Computed values

formula  space group  case  theory  remark  r2SCAN E$_{ad}$(CO) [eV]
Ti2GaN  P63/mmc  (10-10) surface  r2SCAN meta-GGA  -  -1.557
Cu6Au3BeZn5  Imm2  slab: large  r2SCAN meta-GGA  −0.67 eV on another face  -1.06